First-principles data

NiSe2 [P-3m1] was studied in r²SCAN+rVV10, where its unit cell volume (Z = 1) equals 54.12 Å³.
Within r2SCAN, Pd2GaO6 [P4_2/mnm] is found to have a unit cell volume (Z = 2) of 187.0 Å³ and a volume per atom of 10.39 Å³.
ordered Mg0.5Zn2.5N2 [Pmmn] was studied in r2SCAN, where its unit cell volume equals 234.0 Å³ and its number of atoms in the cell equals 20.
BiInS2 [P3m1] was studied in r²SCAN+rVV10, where its unit cell volume equals 98.84 Å³ and its number of atoms in the cell equals 4.
AuGeTe3 [R3m] was studied in r²SCAN+D4, where its cell volume V (hexagonal axes) equals 388.1 Å³ and its number of formula units Z equals 3.
AgGaO2 [C2/m] was studied in r2SCAN, where its unit cell volume equals 96.24 Å³ and its number of atoms in the cell equals 8.
Within PBEsol, Hg3ZnTe4 [Pm] is found to have a volume of the conventional unit cell of 262.0 Å³ and a number of formula units Z of 1.
AgCuAu2Sn2 [Immm] was studied in r2SCAN, where its cell volume V equals 230.7 Å³ and its number of atoms in the cell equals 12.
Within r²SCAN+SOC, Mg2Cd4S5Se [Pmm2] is found to have a unit cell volume (Z = 1) of 239.4 Å³ and a volume per atom of 19.95 Å³.
Within r2SCAN, Ba2Sr3P3H [C2/m] is found to have a cell volume of 1045 Å³ and a number of atoms in the cell of 36.
Ti3NbCu2 [P4/mmm] was studied in PBEsol, where its cell volume (6 atoms) equals 89.51 Å³.
Within PBE, Ga2Sc2P3N [I4/mmm] is found to have a unit-cell volume of 266.3 Å³, a number of formula units Z of 2 and a volume per atom of 16.64 Å³.
NaSn2P2 [R-3m] was studied in rev-vdW-DF2, where its unit cell volume (hexagonal axes, 15 atoms) equals 362.2 Å³ and its volume per atom equals 24.15 Å³.
Within r2SCAN, Ca4MgTe5 [Immm] is found to have a conventional cell volume of 627.4 Å³ and a number of formula units Z of 2.
Within r2SCAN, InGaAsSb [Pmm2] is found to have a conventional cell volume of 114.8 Å³, a number of formula units Z of 1 and a volume per atom of 28.71 Å³.
V2O5 [C2/m] was studied in r²SCAN+U, where its volume of the unit cell (28 atoms) equals 365.7 Å³ and its volume per atom equals 13.06 Å³.